First-principles data

r²SCAN+rVV10 run on KAg2CuCl6 [P1] finished: net moment = 0.1 μB/atom
r²SCAN+SOC run on CaBiO(CO3)F [Pcca], holes in the valence band (remark: The holes are so heavy that they may hop rather than move in bands, which the calculation assumes) finished: highest power factor over relaxation time (300 K) = 10 ×10¹⁰ W/(m K² s), highest power factor over relaxation time (600 K) = 8.3 ×10¹⁰ W/(m K² s), highest power factor over relaxation time (900 K) = 6.2 ×10¹⁰ W/(m K² s)
r²SCAN+U+rVV10 run on CsFeBr4 [Pnma] finished: mean electron mass = 6.40 m_e
r²SCAN run on KLa(NH2)4 [C2/c] finished: mean electron mass = 0.52 m_e
r²SCAN+rVV10 run on C14H10BrN3 [Cc] finished: volume = 11 Å³/atom
r²SCAN run on Sc5Bi2As2 [Cmce] finished: field gradient Vzz (Bi) = -16.7 ×10²¹ V/m², field gradient's asymmetry (Bi) = 0.74, quadrupole coupling size (Bi) = 171 MHz, highest NQR line (Bi) = 27.2 MHz, field gradient Vzz (As) = 2.03 ×10²¹ V/m², field gradient's asymmetry (As) = 0.05
r²SCAN shifted to the HSE06 gap run on Na5CuF8 [Cmmm] finished: refractive index at long wavelengths = 1.40, electronic permittivity = 1.97, refractive index at 589 nm = 1.43, birefringence at long wavelengths = 0.017, birefringence at 589 nm = 0.021, Abbe number = 24
r²SCAN+U run on KHg2Np3Cl12 [C2/m] finished: net moment = 0.6 μB/atom